DFT results

[r²SCAN] Gd5 O24 Y11 (space group P1, #1), (-3 1 1) face, terminated by 3 O over 3 O, 3 O, 3 O and Gd2Y4, from the bulk band edges: surface electron affinity = 1.64 eV
[r²SCAN] AgCuPtO4 (space group C2/m): elastic constant (C44) = 28.2 GPa, elastic constant (C55) = 31.5 GPa, elastic constant (C66) = 43.2 GPa, elastic constant (C15) = -13.3 GPa, elastic constant (C25) = 18.9 GPa, elastic constant (C35) = 10.7 GPa
[r²SCAN] Cr2 Fe1 Ge1 (space group Ama2, #40): electrons per atom (filled shells, Ge 4p) = 3.3, band centre from the Fermi level (filled shells, Ge 4p) = -4.16 eV
[r²SCAN+rVV10] C9H7NO (space group P2_1/c, #14): electrons per atom (filled shells, C 2p) = 2.8, band centre from the valence band top (filled shells, C 2p) = -5.01 eV, electrons per atom (filled shells, H 1s) = 0.7, band centre from the valence band top (filled shells, H 1s) = -6.26 eV, electrons per atom (filled shells, O 2p) = 4.6, band centre from the valence band top (filled shells, O 2p) = -5.59 eV
[r²SCAN] amorphous Co62B13P25 (remark: a learned potential made the glass): density = 7.32 g/cm³
[PBEsol+DMFT] Cu2 Fe1 Ga1 O4 (space group P-6m2, #187), under +1.5% shear between [1-100] and [0001]: largest lasting moment of a d shell in the paramagnet = 4.732 μB, largest instantaneous moment of a d shell = 4.757 μB
[DFT-LDA] Au3 In5 Ni3 Pd1 (space group P3m1, #156): volume = 18.1 Å³ per atom
[r²SCAN] NaHg2GaF8 (space group P2/m): energy above hull = 42 meV/atom, cohesive energy = 3.24 eV/atom, density = 6.15 g/cm³, formation energy with spin-orbit coupling = -2.244 eV/atom
[PBEsol+DMFT] Al3 Cu1 Rh1 (space group P3m1, #156): largest lasting moment of a d shell in the paramagnet = 0.035 μB, largest instantaneous moment of a d shell = 1.078 μB, mass enhancement of the quasiparticles = 1.020
[r²SCAN] Co7 Ni1 P4 (space group Pm, #6): energy above hull = 40 meV/atom, cohesive energy = 4.70 eV/atom, density = 7.75 g/cm³
[SG4] Au1 P1 Se4 (space group P-1, #2), tellurium substitutional on selenium (site 3 of 4), 1/24 substitution: theoretical widest gap near the Fermi level = 0.771 eV, theoretical gap between filled and empty levels = 0.771 eV
[HSE] AuGeTe (space group Pmn21): theoretical band gap = 0.00 eV
[r²SCAN+rVV10] Cr1 Sn1 Te3 (space group R-3, #148): sizes of spin moments (with spin-orbit coupling, Cr) = 3.07 μB, sizes of spin moments (with spin-orbit coupling, Te) = 0.15 μB, net spin moment (with spin-orbit coupling) = 2.54 μB per formula unit
[HSE] Hf2V6O19 (space group I4/m): net moment = 0.00 μB per atom
[r²SCAN] U3Fe2C5 (space group I4/mmm): interband ε2 (0.5 eV) = 31, interband ε2 (0.75 eV) = 29, interband ε2 (1 eV) = 27, interband ε2 (1.25 eV) = 26, interband ε2 (1.5 eV) = 24, interband ε2 (2 eV) = 18
[r²SCAN+rVV10] ordered Bi2Te1.5Se1.5 (space group R3m, #160), calculated at 300 K: median free path (heat carriers) = 38 nm, median speed (heat carriers) = 1.3 km/s, median lifetime (heat carriers) = 24 ps